Within r2SCAN+rVV10, MnSe [P-3m1] is found to have a unit-cell volume (4 atoms) of 96.92 Å³.
cubic FeV2O4 was studied in rev-vdW-DF2, where its unit-cell volume (Z = 8) equals 583.5 Å³ and its volume per atom equals 10.42 Å³.
Mg2Zn5S5Se2 [R3m] was studied in DFT-r2SCAN, where its unit-cell volume (hexagonal axes) equals 894.8 Å³, its number of formula units Z equals 3 and its volume per atom equals 21.31 Å³.
MgSc2O [R-3m] was studied in DFT (LDA), where its unit-cell volume (hexagonal axes) equals 195.8 Å³, its number of formula units Z equals 3 and its volume per atom equals 16.31 Å³.